Computed values

tetragonal Sr2MnMoO6 (001) surface (space group No. 87), terminated by O over 2 Sr, from the bulk band edges; r²SCAN+U; surface ionization potential: 2.87 eV